When EuCd2P2 in P-3m1 is calculated with revPBE, the total magnetization per formula unit is 6.99 Bohr magnetons.
We ran r2SCAN+U+rVV10 on MnFe2Br8 in C2/m and found that its total magnetization per formula unit is 0.00 Bohr magnetons.